Formula & Symmetry & System & Theory & Remark & Result \\
\hline
CuFeF$_6$ & Fm-3m, cubic & - & r²SCAN+U shifted to the HSE06 gap & - & direct absorption edge (α = 10 μm⁻¹) 3.17 eV; direct optical absorption coefficient α at λ = 589 nm 0.00 per μm; theoretical maximum power conversion efficiency of a 0.5 μm thick solar cell from direct absorption 2.4 % \\
VNbMoP3 & R3 & +1.6% biaxial strain in the (0001) plane & HSE & - & density of electronic states g(E) within roughly 0.2 eV on either side of the Fermi level 0.389 states/eV per atom; strain energy E$_s$ 6.481 meV per atom; mean in-plane stress (negative in compression) 4.554 GPa \\
R-3m GeSb2Te4(0001) on P-3m1 MgAl2C2(0001) & - & - & r²SCAN+rVV10 & - & W$_{sep}$ 0.486 J/m2; shortest nearest-neighbor distance across the interface 2.92 Å; interface dipole (ID) 0.818 eV \\
Pd$_{32}$B & Pm-3m, cubic & spin-unpolarized & r²SCAN & - & density 11.67 g cm⁻³; cohesive energy per atom 4.19 eV/atom; density of states at the Fermi level 1.942 per eV per atom \\
CaIn$_4$Se$_7$ & C2, monoclinic & - & r²SCAN & - & density 4.67 g cm⁻³; energy relative to competing phases 56 meV per atom; cohesive energy per atom 3.36 eV/atom \\
ZrSnS$_3$ & Pnma, orthorhombic & - & HSE06 with spin–orbit coupling & - & intrinsic σ/τ at 900 K 0.00084 ×10¹⁸ per Ω m s \\
C$_{18}$Br$_6$ & Fdd2, orthorhombic & at 1.5 GPa & DD-RSH-CAM & - & computed E$_g$ 2.2 eV \\
β-Al2TiO5 & Cmcm & - & r²SCAN & - & elastic modulus c$_{44}$ 108 GPa; elastic modulus c$_{55}$ 142 GPa; elastic modulus c$_{66}$ 77.3 GPa \\
Ta$_3$C$_2$ & R-3m, rhombohedral & - & TM & - & V/N 13 Å^3/atom \\
LaThN$_2$ & R-3m, rhombohedral & - & r²SCAN & - & V/N 18 Å^3/atom \\
Ba0.257Ca0.743F2 & Fm-3m & random alloy & r²SCAN & - & mixing enthalpy 45.0 meV per atom; solid-solution interaction parameter W 0.706 eV per shared site; density 3.80 g cm⁻³; relative volume deviation from Vegard's law 0.8 % \\
Ba6Bi2AsP & P21/c & - & r²SCAN+rVV10 & - & nearest-neighbour bond length d(Ba–P) 3.14 Å; nearest-neighbour bond length d(Ba–As) 3.20 Å; nearest-neighbour bond length d(Ba–Bi) 3.53 Å \\
S$_2$O$_5$F$_2$ & P-42$_1$c, tetragonal & (3 0 1) surface & r²SCAN+rVV10 & - & surface energy σ 0.1 J/m2 \\
orthorhombic Ta$_3$S$_2$ (010)/cubic HfPdSn (110) interface & - & - & r²SCAN+rVV10 & - & shortest nearest-neighbor distance across the interface 2.37 Å; interface dipole (ID) 0.54 eV \\
Ca$_2$HgZnS$_4$ & I-42m, tetragonal & - & r²SCAN & - & E$_f$ -1.3 eV/atom \\
Na$_3$NiPd$_2$O$_6$ & C2/m, monoclinic & - & r²SCAN+U & - & E$_f$ -1.2 eV/atom \\
AgBi$_2$CuO$_2$Se$_2$ & P-4m2, tetragonal & - & r²SCAN & has imaginary modes; without LO-TO splitting & highest phonon wavenumber at q = 0 (without LO–TO splitting) 412 1/cm \\
spinel AgIn$_5$S$_8$ & - & electron self-trapping & r²SCAN & no self-trapped carrier was found & polaron stabilization energy 0.00 eV \\
NaNpSeS & R3m, rhombohedral & - & r²SCAN+rVV10 & - & separation of the two highest valence bands in the VBM spin channel 0.30 eV \\
Ba$_4$MgTe$_5$ & I4/mmm, tetragonal & - & BLYP & - & electron effective mass 0.43 m_0 \\
quartz (SiO$_2$) & P3$_2$21, trigonal & defect pair of Zr replacing Si and S replacing O & HSE & S_O–Zr_Si(+3) may not be converged; S_O(+2) may not be converged; the host may rearrange around S_O(+2) & E$_b$ for S$_{\mathrm{O}}^{2+}$ + Zr$_{\mathrm{Si}}^{0}$ + h⁺ -> (S$_{\mathrm{O}}$–Zr$_{\mathrm{Si}}$)$^{3+}$ (energy cost of separating the pair) 2.70 eV \\
Mo2SiGe & P2/m & - & GGA-PBEsol & - & density 8.261 g cm⁻³; mean NN distance 2.530 Å; a-axis length 2.822 Å; b 3.927 Å; c 5.379 Å; angle β between the conventional lattice vectors a and c 99.39 degrees \\
SeICl & P1, triclinic & - & rVV10 & - & V/N 35 Å^3/atom \\
V$_2$Rh$_6$Ir & C2/m, monoclinic & - & r²SCAN & - & principal component of the electric field gradient at the vanadium site -0.54 ×10²¹ V/m²; EFG asymmetry parameter η at the V site 0.82; V quadrupolar coupling magnitude 0.682 MHz; highest nuclear quadrupole resonance frequency of vanadium 0.135 MHz \\
CaRh$_4$Sn$_6$ & I-42m, tetragonal & - & r²SCAN & - & Ca 3d partial density of states at the Fermi level per eV per Ca atom 0.12; Rh 4d partial density of states at the Fermi level per eV per Rh atom 0.32; Sn 5s partial density of states at the Fermi level per eV per Sn atom 0.025; Sn 5p partial density of states at the Fermi level per eV per Sn atom 0.19 \\
Gd$_4$N$_2$S$_3$ & C2/m, monoclinic & - & r²SCAN & - & density-of-states mass of conduction electrons 1.9 m_0; CB effective density of states at 300 K 6.8e+19 cm^-3; spacing of the two lowest conduction bands in the spin channel of the CBM 1.00 eV; effective hole mass 0.92 m_0; density of states effective mass of holes 1.3 m_0; valence-band effective DOS at 300 K 3.6e+19 cm^-3 \\
CaMnIrP$_2$ & I-4m2, tetragonal & - & r²SCAN & - & Ca 3d partial density of states at the Fermi level per eV per Ca atom 0.14; Mn 3d partial density of states at the Fermi level per eV per Mn atom 0.39; Ir 5d partial density of states at the Fermi level per eV per Ir atom 0.47; P 3p partial density of states at the Fermi level per eV per P atom 0.16 \\
BaAl2Si3O4N4 & Cmc21 & - & r²SCAN & signs depend on the cell's orientation & second-harmonic generation coefficient d31 1.10 pm/V; second-harmonic generation coefficient d33 -0.77 pm/V; second-harmonic generation coefficient d32 -0.33 pm/V \\
BaAg2Pa2O7 & Immm & - & r²SCAN & - & computed smallest valence-to-conduction band separation at the same k-point 1.75 eV; computed band gap with SOC 1.60 eV \\
Nb$_8$Ni$_2$PdSb$_4$ & I-42m, tetragonal & - & r²SCAN & - & computed E$_g$ 0.0 eV \\
fcc Al (110)/2H-AgAlO$_2$ (10-10) interface & - & - & r²SCAN+rVV10 & - & shortest nearest-neighbor distance across the interface 1.77 Å; interface dipole (ID) -0.540 eV \\
AuGaTe$_2$ & I-42d, tetragonal & - & PET-OMat-S (machine-learned potential) & - & lowest zone-centre optic mode frequency (negative when imaginary) 19.52 1/cm \\